According to DFT-HSE06, interstitial Li (Li_i) in amorphous LaAlO (atomic ratio La:Al:O = 20:20:60) (site-averaged) (remark: this method missed its lab check; a learned potential made the glass; only 1 of 6 sites gave a value) has a vertical level above valence band (charge 0 to +1) of 3.56 eV and a vertical level below conduction band (charge 0 to +1) of 1.74 eV.
According to DFT-r2SCAN, Ta8W (I4/mmm) has a width of hyperbolic range of 0.00 eV and a mean interband ε2 from 800 to 2500 nm of 22.